Computed values

amorphous zirconium tantalum oxide (Ta/(Zr+Ta) = 0.35) by r2SCAN+rVV10 (remark: a learned potential made the glass; this method failed its lab check; its conductivities tend to be low) => Allen-Feldman thermal conductivity at 300 K 0.895 W/(m K), thermal diffusivity at 300 K 0.365 mm²/s
a-As–Se–S (13 at.% As, 58 at.% Se and 29 at.% S) by r2SCAN+rVV10 (remark: a learned potential made the glass; this method failed its lab check; its conductivities tend to be low) => Allen-Feldman thermal conductivity at 300 K 0.130 W/(m K), thermal diffusivity at 300 K 0.101 mm²/s
a-Si$_{0.464}$B$_{0.536}$:H (16 at.% H, ρ = 1.946 g/cm³) by r2SCAN+rVV10 (remark: a learned potential made the glass; this method failed its lab check; its conductivities tend to be low) => Allen-Feldman thermal conductivity at 300 K 0.530 W/(m K), thermal diffusivity at 300 K 0.299 mm²/s
a-SiZrON (30.4 at.% Si, 8.6 at.% Zr, 27.5 at.% O and 33.6 at.% N) by r2SCAN+rVV10 (remark: a learned potential made the glass; this method failed its lab check; its conductivities tend to be low) => Allen-Feldman thermal conductivity at 300 K 0.918 W/(m K), thermal diffusivity at 300 K 0.455 mm²/s
amorphous Sn39Ga22Zn22Al17 oxide by r2SCAN+rVV10 (remark: a learned potential made the glass; this method failed its lab check; its conductivities tend to be low) => Allen-Feldman thermal conductivity at 300 K 0.826 W/(m K), thermal diffusivity at 300 K 0.325 mm²/s
a-Ge–As–Se (28 at.% Ge, 41 at.% As and 31 at.% Se) by r2SCAN+rVV10 (remark: a learned potential made the glass; this method failed its lab check; its conductivities tend to be low) => Allen-Feldman thermal conductivity at 300 K 0.181 W/(m K), thermal diffusivity at 300 K 0.124 mm²/s
amorphous Bi13Al8Te79 oxide by r2SCAN+rVV10 (remark: a learned potential made the glass; this method failed its lab check; its conductivities tend to be low) => Allen-Feldman thermal conductivity at 300 K 0.501 W/(m K), thermal diffusivity at 300 K 0.245 mm²/s
amorphous indium tin silicon germanium oxide (Sn/(In+Sn+Si+Ge) = 0.31, Si/(In+Sn+Si+Ge) = 0.17, Ge/(In+Sn+Si+Ge) = 0.06) by r2SCAN+rVV10 (remark: a learned potential made the glass; this method failed its lab check; its conductivities tend to be low) => Allen-Feldman thermal conductivity at 300 K 0.659 W/(m K), thermal diffusivity at 300 K 0.282 mm²/s
amorphous Si37B34P29 oxide by r2SCAN+rVV10 (remark: a learned potential made the glass; this method failed its lab check; its conductivities tend to be low) => Allen-Feldman thermal conductivity at 300 K 0.741 W/(m K), thermal diffusivity at 300 K 0.423 mm²/s
amorphous Ge30As21Se49 by r2SCAN+rVV10 (remark: a learned potential made the glass; this method failed its lab check; its conductivities tend to be low) => Allen-Feldman thermal conductivity at 300 K 0.171 W/(m K), thermal diffusivity at 300 K 0.123 mm²/s
a-In–Ge–Se–S (11 at.% In, 48 at.% Ge, 16 at.% Se and 25 at.% S) by r2SCAN+rVV10 (remark: a learned potential made the glass; this method failed its lab check; its conductivities tend to be low) => Allen-Feldman thermal conductivity at 300 K 0.250 W/(m K), thermal diffusivity at 300 K 0.156 mm²/s
amorphous silicon germanium sodium oxide (Ge/(Si+Ge+Na) = 0.27, Na/(Si+Ge+Na) = 0.1) by r2SCAN+rVV10 (remark: a learned potential made the glass; this method failed its lab check; its conductivities tend to be low) => Allen-Feldman thermal conductivity at 300 K 0.724 W/(m K), thermal diffusivity at 300 K 0.403 mm²/s
amorphous As39Ge18Te28Se15 by r2SCAN+rVV10 (remark: a learned potential made the glass; this method failed its lab check; its conductivities tend to be low) => Allen-Feldman thermal conductivity at 300 K 0.140 W/(m K), thermal diffusivity at 300 K 0.106 mm²/s
amorphous Zr47Hf29Y19Ti5 oxide by r2SCAN+rVV10 (remark: a learned potential made the glass; this method failed its lab check; its conductivities tend to be low) => Allen-Feldman thermal conductivity at 300 K 0.947 W/(m K), thermal diffusivity at 300 K 0.373 mm²/s
amorphous silicon titanium lanthanum strontium oxide (Ti/(Si+Ti+La+Sr) = 0.25, La/(Si+Ti+La+Sr) = 0.16, Sr/(Si+Ti+La+Sr) = 0.09) by r2SCAN+rVV10 (remark: a learned potential made the glass; this method failed its lab check; its conductivities tend to be low) => Allen-Feldman thermal conductivity at 300 K 0.731 W/(m K), thermal diffusivity at 300 K 0.357 mm²/s
amorphous boron phosphorus oxide (P/(B+P) = 0.3) by r2SCAN+rVV10 (remark: a learned potential made the glass; this method failed its lab check; its conductivities tend to be low) => Allen-Feldman thermal conductivity at 300 K 0.743 W/(m K), thermal diffusivity at 300 K 0.412 mm²/s